r2SCAN meta-GGA gives PoF4 (space group I41/amd) a volume of the conventional unit cell of 284.8 Å³ and a number of formula units Z of 4.

r2SCAN meta-GGA predicts that KAlO2 (space group Fd-3m) has a volume of the conventional unit cell (32 atoms) of 508.2 Å³.

r2SCAN+U+rVV10 predicts that MnIn₂SnBr₆ (space group #14) has a volume of the conventional unit cell (20 atoms) of 620.4 Å³.

PET-OMAD-S (machine-learned potential) gives LaLuP₂ (space group #166) a volume of the conventional unit cell (hexagonal axes, Z = 3) of 282.4 Å³ and a volume per atom of 23.54 Å³.

HSE06 hybrid DFT predicts that MgThS₃ (space group #63) has a volume of the conventional unit cell of 424.2 Å³ and a number of formula units Z of 4.

r2SCAN meta-GGA gives NdOs₂B₂ (space group #70) a volume of the conventional unit cell of 602.8 Å³ and a number of atoms in the cell of 40.

r2SCAN+rVV10 gives Y₃CoO₆ (space group #36) a volume of the conventional unit cell of 524.4 Å³ and a number of formula units Z of 4.

DFT (PBE) gives ordered Ti₀.₂₅Hf₀.₇₅O₂ (space group #12) a volume of the conventional unit cell (24 atoms) of 292.3 Å³ and a volume per atom of 12.18 Å³.

DFT-LDA predicts that PtAs2 (space group C2/c) has a volume of the conventional unit cell (Z = 4) of 230.8 Å³.

SevenNet-0 (machine-learned potential) gives HfSi2O6 (space group C222) a volume of the conventional unit cell (Z = 2) of 311.8 Å³.

r2SCAN meta-GGA gives Pd5Al3 (space group Pbam) a volume of the conventional unit cell (Z = 2) of 228.6 Å³.

HSE06 hybrid DFT predicts that ordered TiAuAl₀.₇₅In₀.₂₅ (space group #44) has a volume of the conventional unit cell of 402.1 Å³, a number of atoms in the cell of 24 and a volume per atom of 16.75 Å³.

r2SCAN meta-GGA gives SiAsN (space group #198) a volume of the conventional unit cell of 145.4 Å³, a number of atoms in the cell of 12 and a volume per atom of 12.12 Å³.

rVV10 predicts that MgTiPd₂ (space group #225) has a volume of the conventional unit cell of 259.8 Å³ and a number of formula units Z of 4.

HSE06 hybrid DFT predicts that ZrTe (space group P-6m2) has a volume of the conventional unit cell of 47.44 Å³ and a number of formula units Z of 1.

r2SCAN meta-GGA predicts that WNi₉Al₂ (space group #123) has a volume of the conventional unit cell of 133.9 Å³ and a number of formula units Z of 1.

DFT (PBEsol) predicts that CsCl-type LiHg (space group #221) has a volume of the conventional unit cell (2 atoms) of 34.74 Å³.

PET-MAD-S 1.6 (machine-learned potential) gives Cs2AuSbCl6 (space group P4/mmm) a volume of the conventional unit cell (Z = 1) of 319.6 Å³ and a volume per atom of 31.96 Å³.

DFT (PBEsol) predicts that VCo2Ni (space group R-3m) has a volume of the conventional unit cell (hexagonal axes, Z = 9) of 379.3 Å³.

r2SCAN+U gives chromium(III) fluoride (CrF₃) (space group #191) a volume of the conventional unit cell of 177.8 Å³, a number of formula units Z of 3 and a volume per atom of 14.82 Å³.

optB88-vdW gives AsP₃ (space group #8) a volume of the conventional unit cell of 171.4 Å³ and a number of formula units Z of 2.

DFT-LDA predicts that NdOCl (space group P4/nmm) has a volume of the conventional unit cell (6 atoms) of 104.9 Å³.

rev-vdW-DF2 predicts that CdZnSSe (space group P-6m2) has a volume of the conventional unit cell of 211.3 Å³ and a number of formula units Z of 2.

HSE06 hybrid DFT predicts that Ti₂TaW₅ (space group #12) has a volume of the conventional unit cell of 256.8 Å³ and a number of formula units Z of 2.